Calculations on FeCuLa2O6 (C2/m, no. 12) with r2SCAN+U and HSE06 yield a highest polar LO phonon frequency of 642 cm^-1.
Calculations on BaMn2O9P2 (C2, no. 5) with r2SCAN+U and HSE06 yield a highest polar LO phonon frequency of 1161 cm^-1.
Calculations on YCrSeO6 (P-31c) with r2SCAN+U and HSE06 yield a highest polar LO phonon frequency of 759 cm^-1.
Calculations on KCaN3H6 (P2_1/c, no. 14) with r2SCAN yield a highest polar LO phonon frequency of 3481 cm^-1.
With r2SCAN and r2SCAN+rVV10, we obtain for LuRbS2 (R-3m, no. 166) a highest polar LO phonon frequency of 301 cm^-1.
Calculations on AuYO2 (R-3m, no. 166) with r2SCAN yield a highest polar LO phonon frequency of 673 cm^-1.
With r2SCAN and HSE06, we obtain for ZnMgCuF6 (P4_2nm, no. 102) a highest polar LO phonon frequency of 587 cm^-1.
With r2SCAN and r2SCAN+rVV10, we obtain for Ba4RbSb3O (I4/mcm, no. 140) a highest polar LO phonon frequency of 325 cm^-1.
With r2SCAN, we obtain for Al4BaO7 (Pnma, no. 62) a highest polar LO phonon frequency of 985 cm^-1.
Calculations on beta-CaB4O7 with r2SCAN yield a highest polar LO phonon frequency of 1345 cm^-1.
With r2SCAN+U and HSE06, we obtain for InSnMoO6 (P42nm) a highest polar LO phonon frequency of 770 cm^-1.
With r2SCAN+U and HSE06, we obtain for VNaSe2 (R-3m, no. 166) a highest polar LO phonon frequency of 292 cm^-1.
With r2SCAN, we obtain for MgPbF6 (R-3, no. 148) a highest polar LO phonon frequency of 607 cm^-1.
Calculations on NaCHN4·H2O (Pmma, no. 51) with r2SCAN and r2SCAN+rVV10 yield a highest polar LO phonon frequency of 3451 cm^-1.
With r2SCAN, we obtain for MgH4C4O6 (I222) a highest polar LO phonon frequency of 3570 cm^-1.
With r2SCAN+U and HSE06, we obtain for VSnBa2O6 (I4/mmm, no. 139) a highest polar LO phonon frequency of 744 cm^-1.
With r2SCAN, we obtain for KHoW2O8 (C2/c) a highest polar LO phonon frequency of 946 cm^-1.
With r2SCAN, we obtain for MoZnO4 (P2_1/c, no. 14) a highest polar LO phonon frequency of 971 cm^-1.